First-principles data

At the PET-OMAD-S (machine-learned potential) level, Ti2MoRu in Fm-3m shows a lowest ω$_{opt}$(Γ) (< 0 if imaginary) of 182.2 cm-1, a linear CTE α$_{avg}$ (300 K) of 7.801 ppm/K, a thermodynamic Grüneisen parameter γ$_{th}$ at 300 K of 1.666, an isobaric heat capacity C$_p$ at T = 300 K of 93.44 J/(mol K) and an entropy (298.15 K) of 114.88 J/(mol K).
At the GGA-PBEsol level, TiRhSi in Pnma shows a lowest ω$_{opt}$(Γ) (< 0 if imaginary) of 114.8 cm-1, a linear CTE α$_{avg}$ (300 K) of 7.400 ppm/K, a thermodynamic Grüneisen parameter γ$_{th}$ at 300 K of 1.699, an isobaric heat capacity C$_p$ at T = 300 K of 68.40 J/(mol K) and an entropy (298.15 K) of 76.92 J/(mol K).